Formula	Space group	Case	Theory	Result
4H-carborundum	No. 186	Ge–Ga complex (Ge_Si–Ga_Si)	DFT (r2SCAN)	E_bind for Ga_Si^{×} + Ge_Si^{×} -> (Ga_Si–Ge_Si)^{×} (energy cost of separating the pair) -0.03 eV; E_bind for Ga_Si′ + Ge_Si^{×} -> (Ga_Si–Ge_Si)′ (energy cost of separating the pair) -0.05 eV
cubic ScRhPdSb	No. 216	-	DFT (r2SCAN)	reflectance dip wavelength 570 nm; reflectivity at the dip 37 %